First-principles data

We ran DFT-r2SCAN on Li3NbS4 (No. 215) and found that its volume of the unit cell (8 atoms) is 223.4 Å³ and its volume per atom is 27.93 Å³.
When C6H9N3S2 (No. 4) is calculated with HSE06+D3, the volume of the unit cell is 474.8 Å³ and the number of atoms in the cell is 40.
We ran AM05 on WReO6 (No. 123) and found that its volume of the unit cell is 108.3 Å³ and its number of formula units Z is 1.
When BaSnF6 (Fm-3m) is calculated with DFT-PBE, the volume of the unit cell is 777.3 Å³ and the number of formula units Z is 4.